Calculated properties

formula  space group  functional  remark  result
Ca1 O6 Ru2 Sr1  #26  r²SCAN  -  net moment 4.0 μB/formula unit
Mn2 Te4 Zn1  #227  rev-vdW-DF2  -  magnetic moment 7.79 μB/formula unit
B1 Cl1 Mg2 N2  #194  HSE06  -  total spin moment 0.00 μB per formula unit
Cd2 Mn3 S1 Se4  #160  r2SCAN+rVV10  not the ground state  magnetic moment per formula unit 15.0 μB
C16 Ge6 Sn2 Ta11 Ti9  #166  PBEsol  -  magnetic moment 0.00 μB/formula unit
Br6 Cr1 Rb2 Tl1  #14  r2SCAN+U+rVV10  -  M_tot per f.u. 0.00 μB
Fe3 Ga1 O6  #46  r2SCAN+U  -  net magnetic moment 10.0 μB per formula unit
Ga1 Li2 Rh1  #216  r²SCAN  -  net moment 0.00 μB/formula unit
B1 Nb2  #136  r²SCAN  -  magnetic moment 0.00 μB/formula unit
Ba2 Cd1 Se3  #62  PBEsol  -  magnetic moment 0.00 μB per formula unit
Br1 Cl2 Ge1 Rb1  #11  r2SCAN+rVV10  -  total magnetic moment 0.00 μB per formula unit
C15 GdFe2  #227  AM05  -  total magnetic moment per formula unit 4.1 μB
Cl2 F2 Ru1  #65  HISS  not the ground state  net magnetic moment 2.0 μB/formula unit
Br2 Hg1 Se2 Zn2  #115  r2SCAN+rVV10  -  magnetic moment 0.00 μB per formula unit
monoclinic silver orthovanadate  -  HSE06  -  net moment 0.00 μB/formula unit
Ca1 Mg2 Sb2  #164  r²SCAN  -  magnetic moment per formula unit 0.00 μB
Mn23 Th6  #225  r²SCAN  -  magnetic moment 29.62 μB per formula unit
C4 Ti3 V1  #65  r²SCAN  -  magnetic moment 0.00 μB/formula unit
N1 Pt1 V3  #221  r²SCAN  -  M_tot per f.u. 0.00 μB
Cr2O5  P212121  r2SCAN+U  -  net moment 2.00 μB/formula unit
Fe2 In1  #164  PBEsol  another spin order may be lower  magnetic moment 4.65 μB per formula unit
Ag2 Cu2 O3  #141  MS1  doubtful  total spin moment per formula unit 0.00 μB
S3 Se1 Zn4  #160  r²SCAN  -  magnetic moment 0.00 μB/formula unit
diiron silicide  #189  r²SCAN  -  total spin moment 4.30 μB per formula unit